| crystal | space group | system | theory | remark | result |
|---|---|---|---|---|---|
| C16H24Cl4N2Pd | C2, No. 5 | - | HSE | - | calculated min. direct gap 3.46 eV; calculated SOC-corrected band gap 3.40 eV |
| Ta6VFe5 | Cmmm | - | r²SCAN | - | Vzz at the V nucleus -0.48 ×10²¹ V/m²; EFG asymmetry (V) 0.84; absolute value of the nuclear quadrupole coupling constant of vanadium 0.607 MHz; max. NQR freq. (V) 0.120 MHz |
| CdCu2GeTe2S2 | C2, No. 5 | - | r²SCAN | - | elastic constant C11 94.1 GPa; elastic constant C12 52.0 GPa; elastic constant C13 39.4 GPa; elastic constant C22 85.3 GPa; elastic constant C23 52.7 GPa; elastic constant C33 94.3 GPa |
| Ni2Ir2Ru3 | R-3m, No. 166 | - | N12 | - | N(E) within ~0.2 eV of EF 1.298 states/eV per atom |
| C6N6O3 | P63/m, No. 176 | - | rVV10 | - | lowest optical phonon frequency at Γ (imaginary shown as negative) 61.91 cm-1 |
| ordered In0.25Al0.5Ga0.25As0.25P0.25Sb0.5 | P1, No. 1 | 2:2 superlattice | HSE | - | crystal density 4.651 g/cm^3; average nearest-neighbor distance 2.495 Å; unit-cell edge length a 5.950 Å; cell length b 5.958 Å; unit-cell edge length c 11.84 Å; P–neighbour distance averaged over the 4 closest atoms 2.443 Å |
| Ir3Rh2La2B4 | Fmmm, No. 69 | - | r²SCAN | - | 5d orbital population per Ir atom (occupied states) 7.8; iridium 5d band centre (filled states only, Fermi level at zero) -4.18 eV; 2p orbital population per B atom (occupied states) 2.4; boron 2p band centre (filled states only, Fermi level at zero) -4.60 eV |
| Zn7Cu2Ca3 | R-3m, No. 166 | - | r²SCAN | - | bare Drude plasma energy 5.04 eV; lowest unscreened intraband plasma energy over electric-field directions 4.83 eV; lowest plasmon energy ħω_pl 11.81 eV; Q_LSP (−ε′/ε″) at 633 nm 2.0; fraction of incident sunlight absorbed by an opaque specimen 22 %; luminous transmittance T_lum for a 10 nm thin film 38 % |
| AlGaTe3 | R32, No. 155 | - | PET-OMAD-S (machine-learned potential) | - | second-order elastic constant C44 8.21 GPa; Poisson's ratio (Voigt–Reuss–Hill average) 0.385; longitudinal sound velocity vl (polycrystalline) 3.542 km/s; transverse elastic wave velocity in the polycrystal 1.531 km/s; ΘD (elastic) 171.9 K |
| Zn5PdLa6 | Cmmm, No. 65 | - | r²SCAN | - | Vzz at the Pd nucleus -2.19 ×10²¹ V/m²; EFG asymmetry (Pd) 0.49; absolute value of the nuclear quadrupole coupling constant of palladium 34.9 MHz; max. NQR freq. (Pd) 10.0 MHz |
| orthorhombic dicalcium silicide | - | - | r²SCAN+SOC | The undoped crystal's own electrons and holes change the coefficient by 10 μV/K or more up to 10¹⁸ per cm³ at 600 K and up to 10¹⁹ at 900 K, and the second set's often at heavier doping and lower temperature too. Those values, of which some even have their sign reversed, hang on the gap, and on giving electrons and holes the same relaxation time. r2SCAN usually makes a gap too narrow. HSE06 gives these bands a gap of 0.71 eV | Seebeck coefficient S of the undoped material at 300 K -272 μV K⁻¹; Seebeck coefficient S of the undoped material at 600 K -186 μV K⁻¹; Seebeck coefficient S of the undoped material at 900 K -176 μV K⁻¹ |
| ordered Mg0.5Zn0.5Se | P-4m2, No. 115 | - | r²SCAN+rVV10 and r²SCAN | - | elastic constant C11 95.9 GPa; elastic constant C12 29.4 GPa; elastic constant C13 49.6 GPa; elastic constant C33 78.5 GPa; elastic constant C44 29.4 GPa; elastic constant C66 12.2 GPa |